DFT results

formula, symmetry, system, theory, result
PdPt₃Si₄, P1̄, -3% uniaxial strain along [100], SevenNet-0 (machine-learned potential), strain energy per atom 3.903 meV/atom; axial stress under uniaxial loading (tensile positive) -2.797 GPa
α-Bi₂SeO₅, Aem2, +3% biaxial strain in the (001) plane, r2SCAN+D3(BJ), strain energy per atom 6.756 meV/atom; average in-plane stress (tensile positive) 2.075 GPa
Sc₂OS₂, P4/nmm, +2.4% biaxial strain in the (001) plane, r2SCAN meta-GGA, strain energy per atom 12.76 meV/atom; average in-plane stress (tensile positive) 4.797 GPa
CdZnS2, P3m1, +1% biaxial strain in the (0001) plane, Stillinger-Weber (force field), strain energy per atom 2.127 meV/atom; average in-plane stress (tensile positive) 1.525 GPa